Computed values

crystal, symmetry, functional, shortest H–O bond length [Å], shortest H–N bond length [Å], shortest C–H bond length [Å], shortest B–O bond length [Å]
C3H12B5NO10, P-1, r²SCAN+rVV10, 0.97, 1.02, 1.08, 1.35